DFT results

## Ba2MgGe2O7 (space group No. 113)
r2SCANh results
net magnetic moment: 0.00 μB/formula unit

## YTeCl (space group Pmmn)
r2SCAN+D4 results
net magnetic moment: 0.00 μB/formula unit

## sodium dihydrogen orthophosphate (NaH2PO4) (space group No. 43)
DFT (r2SCAN) results
net magnetic moment: 0.00 μB/formula unit

## CrPtPd6 (space group No. 123)
DFT-PBEsol results
remark: other calculations of this phase find no net moment
net magnetic moment: 2.07 μB/formula unit

## Na2TlW2Mo2O12 (space group No. 8)
DFT (r2SCAN) results
remark: the magnetic order is undecided
net magnetic moment: 3.00 μB/formula unit

## Ba2OTe (space group No. 15)
hybrid DFT (HSE06) results
net magnetic moment: 0.00 μB/formula unit

## Co7AgCuSn3 (space group No. 44)
DFT-PBEsol results
remark: another spin order may be lower
net magnetic moment: 8.08 μB/formula unit

## W7ReSi4 (space group No. 5)
DFT (r2SCAN) results
net magnetic moment: 0.00 μB/formula unit